DFT results

Si4Sb (space group R-3m) by r2SCAN+rVV10 -> conventional cell volume (hexagonal axes, 30 atoms) 696.6 Å³, volume per atom 23.22 Å³
ordered Rb₀.₇₅K₀.₂₅NaS (space group I4mm) by PBEsol -> conventional cell volume (24 atoms) 642.1 Å³
VMo4Si3 (space group I4/mcm) by r2SCAN -> conventional cell volume 444.2 Å³, number of atoms in the cell 32
Au₃Cu₂Ag₃ (space group P4̄m2) by MACE-MPA-0 (machine-learned potential) -> conventional cell volume 133.0 Å³, number of formula units Z 1